DFT results

We ran r²SCAN on the inner-shell 2p electrons of Co atoms in PdCoO₂ delafossite (reference: CoTe2, in space group 164) and found that its XPS binding energy referenced to EF is 779.68 eV, its BE shift is 1.62 eV, its initial-state component of the XPS chemical shift is 1.21 eV and its relaxation contribution to the binding energy shift is 0.42 eV. We ran r²SCAN on the Ru 3d core level of Ru2FeSi (space group Fm-3m) (reference: ruthenium, in space group 194) and found that its XPS binding energy referenced to EF is 279.47 eV, its BE shift is -0.53 eV, its initial-state component of the XPS chemical shift is -0.70 eV and its relaxation contribution to the binding energy shift is 0.18 eV.